- MgCr4Se8 (R3m): r2SCAN meta-GGA (remark: another spin order may be lower) magnetic moment 10.17 μB/formula unit
- FeGaSi (C2/m): AM05 magnetic moment 0.30 μB/formula unit
- ScHf3V8 (Cm): r2SCAN meta-GGA magnetic moment 0.00 μB/formula unit
- Cu3RuF7 (Cm): TASK (remark: another spin order may be lower) magnetic moment 2.00 μB/formula unit
- Ag2OF (P2/m): r2SCAN meta-GGA magnetic moment 0.00 μB/formula unit
- KGd3O2NI3 (C2/m): HSEsol magnetic moment 0.00 μB/formula unit
- NaFeO6I (P312): HISS magnetic moment 2.00 μB/formula unit
- BeFeCo2 (P4/mmm): GGA-PBEsol (remark: other calculations of this phase find no net moment) magnetic moment 4.31 μB/formula unit
- Mo3CP (Cmcm): r2SCAN meta-GGA magnetic moment 0.00 μB/formula unit
- Zr2AlSb3 (P-4m2): vdW-DF-cx magnetic moment 0.00 μB/formula unit
- HfCuGe (P-62m): r2SCAN meta-GGA magnetic moment 0.00 μB/formula unit
- RaAg2Au4 (Pmn21): r2SCAN meta-GGA magnetic moment 0.00 μB/formula unit